Calculated properties

Crystal  Space group  Case  Method  Remark  Result
trigonal SrAgIO6  P312  -  r2SCAN  -  Ag spin moment magnitude (with SOC) 0.74 μ_B; O spin moment magnitude (with SOC) 0.20 μ_B
cubic Rh2ZnGe  Fm-3m  -  r2SCAN  -  Drude plasma frequency 5.18 eV; rms band velocity at the Fermi level 6.54 ×10⁵ m/s; bulk resistivity × electron mean free path 13.7 ×10⁻¹⁶ Ω m²
HfCo5  F-43m  Ni substituting for Co (16-fold site), 1 in 20  HSE06  doubtful: the cells may be in different spin or electronic states, so their differences needn't come from the stated change  mean density of states in a window of roughly ±0.4 eV centred on E_F 0.447 states/eV per atom; spin polarisation near the Fermi level -30.59 %; cell spin magnetic moment 33.25 μ_B; largest local spin magnetic moment μ_spin 2.012 μ_B
orthorhombic YPtAl  Pnma  -  derived from Eliashberg theory (on r2SCAN's linear response, with PBEsol's spin-orbit correction)  -  μ₀H_c(0 K) 1 mT
tetragonal Sc2Rh  I4/mcm  -  r2SCAN  -  cell volume per atom 20.0 Å^3/atom
BaGa2UCl8  Pmmm  -  r2SCAN+rVV10  -  U spin moment magnitude (with SOC) 1.81 μ_B; total spin mag. moment incl. SO coupling 1.91 μB per formula unit
Sc6Pt2In  Immm  -  r2SCAN  -  absorption cross section per unit volume of a small sphere in water from 400 to 700 nm 20 μm²/μm³; absorption cross section per unit volume of a small sphere in water from 700 to 1350 nm 5.0 μm²/μm³
tetragonal Ru4Pd4Ni  I4/mmm  +1% uniaxial strain along [001]  MACE-MPA-0 (machine-learned potential)  -  cell volume per atom 14.3 Å^3/atom